With r²SCAN+rVV10, we obtain for KPaO₃ (space group Pm3̄m) an E_f of -3.39 eV/atom.
With LDA, we obtain for half-Heusler LuPdSb (space group F4̄3m) an E_f of -1.11 eV/atom.
With r2SCAN, we obtain for ThCuSi (space group P63/mmc) an E_f of -0.68 eV/atom.
Calculations on Rb₂HgS₂ (space group Pbam) with r²SCAN+rVV10 yield an E_f of -1.01 eV/atom.
With r2SCAN, we obtain for Nb₆PbSn (space group Pm3̄) an E_f of -0.10 eV/atom.
Calculations on LaRhGe3 (space group I4mm) with r2SCAN yield an E_f of -0.80 eV/atom.
Calculations on CsMnAlF₆ (space group Imma) with r²SCAN+U yield an E_f of -3.46 eV/atom.
Calculations on K₂LiNbO₄ (space group Pc) with r2SCAN yield an E_f of -2.45 eV/atom.
Calculations on ThCr2Si2-type KNi2Se2 (space group I4/mmm) with r2SCAN yield an E_f of -0.63 eV/atom.
Calculations on Ag2Sn (space group R-3m) with PBEsol yield an E_f of 0.04 eV/atom.
With HSE06, we obtain for SrGaSn (space group P6₃mc) an E_f of -0.55 eV/atom.
Calculations on Fe₂TiO₆ (space group P3) with r2SCAN yield an E_f of -1.97 eV/atom.
With PBE, we obtain for ordered CuSn₀.₅Ge₀.₅O₂ (space group P3̄m1) an E_f of -0.83 eV/atom.
With r2SCAN, we obtain for YbCd₂P₂ (space group P3̄m1) an E_f of -0.72 eV/atom.
With r2SCAN, we obtain for Li₃Mn₃BiAs₂ (space group P6̄2m) an E_f of -0.46 eV/atom.
With r2SCAN, we obtain for Sc₂Ir₃Ge (space group P6₃/mmc) an E_f of -0.91 eV/atom.